Crystal & Symmetry & Functional & Result \\
\hline
indium aluminum phosphide (InAl$_5$P$_6$) & Pmm2 & r2SCAN & unit cell volume (Z = 1) 255.8 Å³ \\
ruthenium iridium oxide (Ru$_3$IrO$_8$) & P2/m & PBE & unit cell volume (12 atoms) 128.7 Å³; volume per atom 10.73 Å³ \\